Calculated properties

According to HSE, MnReRh4Al6 [I4/mmm] has a unit-cell volume of 322.5 Å³ and a number of atoms in the cell of 24.
According to DFT-LDA, dreyerite (BiVO4) has a unit cell volume (24 atoms) of 331.9 Å³ and a volume per atom of 13.83 Å³.
According to PBEsol+D3(BJ)-ATM, NaLiNb2O6 [R3] has a unit-cell volume (hexagonal axes) of 346.7 Å³, a number of formula units Z of 3 and a volume per atom of 11.56 Å³.
At the r2SCAN+D4 level, LiAg2BiCl6 [R3] shows a volume of the unit cell (hexagonal axes, Z = 3) of 721.2 Å³ and a volume per atom of 24.04 Å³.
At the r²SCAN level, TiNbAu [P4/nmm] shows a unit cell volume (Z = 2) of 103.4 Å³ and a volume per atom of 17.23 Å³.
According to r2SCAN-L, CdPb2HgSTe3 [Pm] has a cell volume V (8 atoms) of 298.1 Å³ and a volume per atom of 37.26 Å³.
According to r²SCAN, Nb2PtNi [P4/mmm] has a unit cell volume of 60.67 Å³, a number of formula units Z of 1 and a volume per atom of 15.17 Å³.
At the r²SCAN level, Bi3SbS6 [P21/m] shows a unit cell volume of 518.8 Å³ and a number of atoms in the cell of 20.